Computed values

formula	symmetry	method	nearest-neighbour Ir–Si distance [Å]	nearest-neighbour Hf–Si distance [Å]
HfIrSi	Pnma	DFT-r2SCAN	2.44	2.78